DFT results

LAK run on Ba3Sr2Ti5O15 [C2/m] finished: unit cell volume = 636.0 Å³, number of formula units Z = 2